Calculated properties

## Ga5As3Se3 (space group Pmm2)
r2SCAN+rVV10 and r2SCAN results
electron Fröhlich parameter α_e: 0.207
polaron binding energy for electrons: 5.6 meV
electron polaron effective mass: 0.11 m_e

## Sr2Pd3GaGe4 (space group P-4m2)
r²SCAN results
shortest Pd–Ge distance: 2.52 angstrom
shortest Ga–Ge distance: 2.61 angstrom
shortest Sr–Ge distance: 3.30 angstrom